r2SCAN+SOC run on cubic ordered SrSe0.25S0.75 (space group Pm-3m) finished: spin-splitting parameter α of the conduction band = 0.00 eV Å